Calculated properties

[r2SCAN+rVV10 with HSE06 band edges] orthorhombic ordered CdTe₀.₇₅S₀.₂₅ in Pmm2, no. 25, substitutional vanadium on the Cd site, site 1b at 0 0.5 0.06, in the growth that favours it most: formation energy with Fermi level at valence band top (charge +2) = 1.33 eV, formation energy with Fermi level at valence band top (charge +1) = 0.86 eV, formation energy with Fermi level at valence band top (charge 0) = 1.48 eV, formation energy with Fermi level at valence band top (charge -1) = 3.58 eV